DFT results

formula	space group	case	method	remark	E_f (close antisite pair) [eV]
BaTi5O11 (barium pentatitanate)	P2_1/c	barium–titanium anti-site defect pair, charge: 0	DFT (r2SCAN)	ends as another defect, in which an exchanged atom lies far from the site that it was given	3.03
langasite-type TaAl3Sr3Si2O14	-	aluminum–silicon anti-site defect pair, charge: 0	DFT (r2SCAN)	-	0.95